First-principles data

Mn4Fe3Al [Immm] by DFT-r2SCAN (remark: the crystal is unstable) → energy released on reaction with solid magnesium 0.14 eV per Mg atom